Calculated properties

At the r2SCAN+U level, monoclinic CoMn4O8 (space group C2/m) (T = 600 K) shows an upper cut-off frequency enclosing 50% of the integrated spectral thermal conductivity κ(ω) for 100 nm grains of 116 cm-1 and an upper cut-off frequency enclosing 90% of the integrated spectral thermal conductivity κ(ω) for 100 nm grains of 363 cm-1.